Calculations on K2ThTeO6 (Fm-3m, no. 225) with DFT (r2SCAN) yield a unit cell volume of 600.8 Å³ and a number of atoms in the cell of 40.